Simulation summary

CsLiThO₃ (space group Cmcm) by r²SCAN+SOC → valence spin splitting 0.00 meV, valence spin splitting coefficient α 0.00 eV Å, conduction spin splitting 0.00 meV, conduction spin splitting coefficient α 0.00 eV Å
La3Ru (space group Pnma) by r²SCAN → mean Bader charge (La) 0.65 e, mean Bader charge (Ru) -1.96 e
Zn₂Al₂Sn (space group I4/mmm) by r²SCAN → unscreened plasma energy of free electrons 8.72 eV, least unscreened plasma energy over polarisations 7.61 eV, lowest plasmon 13.50 eV, plasmonic quality −ε1/ε2 at 633 nm 0.97, sunlight absorbed by an opaque piece 17 %, daylight through a 10 nm film 9 %
KAgAl2Cl8 (space group R-3) by r²SCAN+rVV10 → volume 25.4 Å³ per atom
LaScPS (space group R3m) by r²SCAN → volume 22.3 Å³ per atom
K₃PbCd₂F₉ (space group P3̄m1) by r²SCAN → electrons per atom (filled shells, Cd 4d) 9.9, band centre from the valence band top (filled shells, Cd 4d) -6.13 eV, electrons per atom (filled shells, F 2p) 5.8, band centre from the valence band top (filled shells, F 2p) -2.98 eV
Ca2Ge (space group Pnma), As on Ge's site, in the growth that favours it most by r²SCAN with HSE06 band edges → formation energy with Fermi level in mid gap 0.06 eV
In₀.₃₁₂₅Al₀.₁₈₇₅Ga₀.₅Sb/InGaSb (In fraction 0.8125) heterojunction, coherently strained to (001)-oriented In₀.₃₁₂₅Ga₀.₆₈₇₅Sb by HSE06+SOC → electron barrier from the first layer into the second -0.260 eV, hole barrier from the first layer into the second -0.220 eV, calculated first layer's gap 0.614 eV, calculated second layer's gap 0.135 eV